DFT results

Na2LiPaSe4 (P2/m) / r2SCAN+rVV10 / CBM effective mass: 9.60 m0
Li4PbSnO6 (C2) / DFT-r2SCAN / CBM effective mass: 0.51 m0
CsK2Sb (Fm-3m) / r2SCAN+rVV10 / CBM effective mass: 0.31 m0
BaLiBi (P63/mmc), [0001]–[1-100] shear strain: +3.6% / DFT (LDA) / CBM effective mass: 0.07 m0
Sr3Sn2VO9 (C2/m) / r2SCAN+U / CBM effective mass: 4.90 m0
Li4Ni3Mn(PO4)4 (Pm) / r2SCAN+U / CBM effective mass: 8.80 m0
Mg6HfO8 (Fm-3m) / DFT-HSE06 / CBM effective mass: 0.37 m0
Li2InAlTe4 (I-4) / HSE12 / CBM effective mass: 0.50 m0
Cs2B12Br12 (R-3) / r2SCAN+rVV10 / CBM effective mass: 0.86 m0
Mg8SeTe7 (Pmm2) / DFT-r2SCAN / CBM effective mass: 0.23 m0
CsKNaSb (P-3m1) / DFT-PBEsol / CBM effective mass: 0.14 m0
MgIn2SiO6 (R-3) / r2SCAN+rVV10 / CBM effective mass: 0.31 m0
Ba2OBrI (C2/m) / r2SCAN+D4 / CBM effective mass: 0.86 m0
AuPSe4 (P-1) / r2SCAN+rVV10 / CBM effective mass: 0.91 m0
Ca2NbN3 (Cmc21) / DFT-r2SCAN / CBM effective mass: 1.30 m0
KCuO (Cmcm) / N12 / CBM effective mass: 1.52 m0
Li7TaO6 (R3), (10-10) in-plane biaxial strain of -0.5% / DFT-r2SCAN (remark: doubtful) / CBM effective mass: 2.65 m0
TiAs2O6F2 (P-3m1), at the lattice parameters of TiP2O6F2 / rev-vdW-DF2 (remark: doubtful) / CBM effective mass: 0.83 m0
N-niobium(V) oxide (C2/m), (001) in-plane biaxial strain of +1% / DFT-PBEsol / CBM effective mass: 0.67 m0 [experiment: unstrained Nb2O5 (phase not stated): electron mass 3 m_e (density-of-states)]
SrY2O4 (Fd-3m) / DFT-PBEsol / CBM effective mass: 0.44 m0
LiAlS2O8 (C2/m) / r2SCAN+D3(BJ) / CBM effective mass: 0.58 m0
Cs2PbPuO6 (C2/m) / DFT-r2SCAN / CBM effective mass: 29.00 m0
Mg2HfZrN4 (P2/m), (001) plane strained biaxially by +2%, remaining dimensions unchanged / DFT-r2SCAN (remark: doubtful) / CBM effective mass: 0.39 m0
KLi2BiS4 (I-42m) / r2SCAN+D4 / CBM effective mass: 0.65 m0